Simulation summary

We ran GGA-PBE on GaIn2P3 (Cmc21) and found that its unit cell volume is 585.8 Å³ and its number of formula units Z is 4.
When Al3PtTa2 (P63/mmc) is calculated with GGA-PBEsol, the unit cell volume is 183.1 Å³ and the number of atoms in the cell is 12.
We ran GGA-PBE on scandium orthotantalate (P-4m2) and found that its unit cell volume (Z = 1) is 64.70 Å³ and its volume per atom is 10.78 Å³.
When ZnAgMg6 (I4/mmm) is calculated with r²SCAN, the unit cell volume (16 atoms) is 321.4 Å³.
We ran DFT-LDA on Sn2AsF (Pmn21) and found that its unit cell volume is 188.5 Å³, its number of formula units Z is 2 and its volume per atom is 23.56 Å³.
We ran GGA-PBE on Cr5Tm2Be2B2 (C2/m) and found that its unit cell volume (Z = 2) is 291.7 Å³.
We ran r²SCAN+rVV10 on Pd4Mg4LiGeSb3 (R3m) and found that its unit cell volume (hexagonal axes, Z = 3) is 733.2 Å³.
We ran r²SCAN on ScNi2Zn (P4/mmm) and found that its unit cell volume (Z = 1) is 54.12 Å³.